First-principles data

formula & space group & theory & result \\
\hline
Sc₃PdNi₂ & P4/mmm & r2SCAN+rVV10 & cell volume 97.00 Å³; number of atoms in the cell 6 \\
Fe₂GeS₄ & I4̄2m & DFT-r2SCAN & unit cell volume 291.8 Å³; number of atoms in the cell 14 \\
BaPbP2Se6 & P-1 & r2SCAN+rVV10 & unit-cell volume (Z = 2) 550.2 Å³; volume per atom 27.51 Å³ \\
In₂AlAs₃ & C2 & DFT-PBEsol & cell volume V (Z = 4) 629.2 Å³ \\
ZnHg₂STe₂ & P3m1 & Stillinger-Weber (force field) & unit cell volume 168.9 Å³; number of atoms in the cell 6; volume per atom 28.15 Å³ \\
Al₅PAs₄ & R3m & PET-MAD-S 1.6 (machine-learned potential) & conventional cell volume (hexagonal axes) 672.9 Å³; number of atoms in the cell 30; volume per atom 22.43 Å³ \\
ScBAs₂ & Cm & DFT-PBE & unit cell volume (Z = 6) 420.8 Å³; volume per atom 17.53 Å³ \\
Bi & P4/nmm & DFT-PBEsol & volume of the conventional unit cell (2 atoms) 66.75 Å³; volume per atom 33.38 Å³ \\
Si₃Ge₆C & R3m & PET-OMAD-S (machine-learned potential) & conventional cell volume (hexagonal axes) 587.9 Å³; number of atoms in the cell 30; volume per atom 19.60 Å³ \\
La₃Si₆N₁₁ & P4bm & DFT-r2SCAN & cell volume (Z = 2) 504.4 Å³ \\
NaReP2 & P63/mmc & r2SCAN+rVV10 & unit cell volume (Z = 2) 135.1 Å³ \\
Sc₂IrIn₈ & P4/mmm & DFT-r2SCAN & unit cell volume (Z = 1) 244.5 Å³ \\